At the MACE-MPA-0 (machine-learned potential) level, BaBeSnO4 (Cm) shows a conventional cell volume (14 atoms) of 231.0 Å³ and a volume per atom of 16.50 Å³.
According to r2SCAN+rVV10, FePd3Cu (Cmcm) has a volume of the unit cell of 272.5 Å³ and a number of atoms in the cell of 20.
At the rev-vdW-DF2 level, C (R-3m) shows a unit cell volume (hexagonal axes) of 107.5 Å³ and a number of atoms in the cell of 12.
According to HSE06, TaP4 (C2/c) has a unit cell volume of 340.7 Å³ and a number of atoms in the cell of 20.
At the HSE06 level, AuGaSSe (I212121) shows a volume of the conventional unit cell of 365.0 Å³ and a number of atoms in the cell of 16.
At the r²SCAN level, KSbTeO6 (P312) shows a unit-cell volume of 142.7 Å³, a number of formula units Z of 1 and a volume per atom of 15.86 Å³.
At the PET-OMAD-S (machine-learned potential) level, BaSrMo2O8 (I-4) shows a unit cell volume of 369.8 Å³ and a number of formula units Z of 2.
At the PET-OMAD-S (machine-learned potential) level, ordered Mg0.5Zn0.5O (R-3m) shows a cell volume V (hexagonal axes) of 114.5 Å³, a number of atoms in the cell of 12 and a volume per atom of 9.538 Å³.
According to r²SCAN, TiGeO4 (Pmn21) has a conventional cell volume of 118.4 Å³, a number of formula units Z of 2 and a volume per atom of 9.870 Å³.
According to r²SCAN, Ca3LaZn8 (R3m) has a unit-cell volume (hexagonal axes) of 720.4 Å³, a number of atoms in the cell of 36 and a volume per atom of 20.01 Å³.
According to MACE-MPA-0 (machine-learned potential), Hg2CuTi-type Mn2CoGe has a unit-cell volume (16 atoms) of 190.2 Å³.
According to MACE-MPA-0 (machine-learned potential), zinc-blende AlSb has a unit cell volume of 239.3 Å³, a number of atoms in the cell of 8 and a volume per atom of 29.91 Å³.